We ran DFT-HSE06 on the bismuth chromium aluminum oxide Bi$_{2}$CrAlO$_{6}$ (R3) and found that its volume of the unit cell (hexagonal axes, Z = 3) is 345.7 Å³.

When the yttrium platinum germanide YPt$_{2}$Ge$_{2}$ (P4/nmm) is calculated with PET-OMat-S (machine-learned potential) (remark: doubtful: it relaxed to a cell whose proportions differ from the given one's by over 8%), the conventional cell volume (Z = 2) is 187.4 Å³.

When YAgSSe (P2$_{1}$) is calculated with rMS-RPBEl, the volume of the conventional unit cell is 188.8 Å³ and the number of formula units Z is 2.

We ran DFT-r2SCAN on the gold zinc chloride Au$_{2}$ZnCl$_{4}$ (I$\bar{4}$) and found that its cell volume V is 346.5 Å³ and its number of atoms in the cell is 14.

We ran DFT-PBEsol on the nickel gallium fluoride NiGaF$_{5}$ (Immm) and found that its unit cell volume (14 atoms) is 176.0 Å³.

When intermetallic V$_{4}$AlSn (Cmmm) is calculated with DFT-r2SCAN, the unit cell volume (12 atoms) is 183.7 Å³.

We ran r2SCAN+U on the chromium niobium vanadium oxide Cr$_{2}$NbVO$_{8}$ (Imm2) and found that its cell volume (24 atoms) is 248.2 Å³.

When the lithium zinc nitride Li$_{4}$ZnN$_{2}$ (R$\bar{3}$m) is calculated with AM05, the unit cell volume (hexagonal axes, 21 atoms) is 217.6 Å³ and the volume per atom is 10.36 Å³.

We ran PET-MAD-S 1.6 (machine-learned potential) on TlAlCl$_{2}$F$_{4}$ (C2/m) and found that its unit cell volume is 253.5 Å³ and its number of formula units Z is 2.

We ran MACE-MPA-0 (machine-learned potential) on molybdenum diphosphide (MoP$_{2}$) (C2/m) and found that its volume of the conventional unit cell (12 atoms) is 177.7 Å³.

When the calcium strontium antimonide CaSr$_{2}$Sb$_{2}$ (P$\bar{3}$m1) is calculated with vdW-DF3-opt1, the unit cell volume is 176.9 Å³ and the number of formula units Z is 1.

When intermetallic LuYBi$_{2}$ (C2/m) is calculated with HISS, the unit cell volume is 245.4 Å³ and the number of atoms in the cell is 8.

We ran DFT-r2SCAN on Hf$_{6}$P$_{2}$S (C2/m) and found that its unit cell volume is 333.2 Å³, its number of atoms in the cell is 18 and its volume per atom is 18.51 Å³.

When BaCaAg2SeTeF2 (Imm2) is calculated with DFT-r2SCAN, the volume of the conventional unit cell (32 atoms) is 700.9 Å³ and the volume per atom is 21.90 Å³.

We ran SevenNet-l3i5 (machine-learned potential) on Na$_{3}$SeO$_{4}$F (I4/mcm) and found that its unit-cell volume (36 atoms) is 493.3 Å³.

When PdTiO2 (R-3m) is calculated with r2SCAN+U, the cell volume V (hexagonal axes) is 146.0 Å³ and the number of atoms in the cell is 12.

When intermetallic Li$_{3}$Cd (Pm$\bar{3}$m) is calculated with MACE-MPA-0 (machine-learned potential), the conventional cell volume is 73.62 Å³ and the number of formula units Z is 1.

When the manganese rhenium cadmium germanide Mn$_{2}$ReCdGe$_{2}$ (Cccm) is calculated with HISS, the volume of the unit cell (24 atoms) is 455.8 Å³.

When intermetallic VW (P4/nmm) is calculated with DFT-HSE06, the volume of the conventional unit cell is 57.68 Å³ and the number of atoms in the cell is 4.

When Hg3Cd2S5 (R-3m) is calculated with PET-OMat-S (machine-learned potential), the cell volume (hexagonal axes) is 642.5 Å³ and the number of formula units Z is 3.

We ran rVV10 on C$_{6}$H$_{5}$BrN$_{2}$ (P$\bar{1}$) and found that its unit cell volume is 338.9 Å³ and its number of formula units Z is 2.

We ran DFT-HSE06 on ScAl3N4 (Amm2) and found that its cell volume (16 atoms) is 182.1 Å³.

When the scandium copper silicide ScCu$_{2}$Si (Cmcm) is calculated with DFT-PBEsol, the unit cell volume (16 atoms) is 227.6 Å³.

When LaScO$_{2}$Te (I4mm) is calculated with DFT-PBEsol, the volume of the unit cell (10 atoms) is 186.6 Å³.

When intermetallic SrMg$_{2}$Pd (Cmcm) is calculated with optB86b-vdW, the volume of the unit cell (16 atoms) is 397.4 Å³.

When Li24AuNb7O32 (R3m) is calculated with DFT-r2SCAN, the volume of the conventional unit cell (hexagonal axes) is 1780 Å³ and the number of formula units Z is 3.

When intermetallic Nb$_{4}$Mo$_{3}$Ru (Pmmm) is calculated with DFT-HSE06, the cell volume V is 129.7 Å³ and the number of atoms in the cell is 8.

When the hafnium titanium nitride Hf$_{2}$TiN$_{3}$ (I4/mmm) is calculated with OFR2, the conventional cell volume (Z = 2) is 131.3 Å³.

When α-nitrogen (N) is calculated with DFT (LDA), the unit cell volume is 137.8 Å³ and the number of atoms in the cell is 8.

We ran DFT-r2SCAN on intermetallic Ti$_{2}$NbGa$_{4}$ (I4/mmm) and found that its conventional cell volume is 221.5 Å³, its number of atoms in the cell is 14 and its volume per atom is 15.82 Å³.

We ran DFT-PBEsol on the strontium tin hydride SrSnH$_{6}$ (Fm$\bar{3}$m) and found that its unit cell volume (32 atoms) is 594.2 Å³.

We ran CHGNet 0.3.0 (machine-learned potential) on CuB2SiO6 (R-3) and found that its cell volume V (hexagonal axes, 30 atoms) is 253.8 Å³.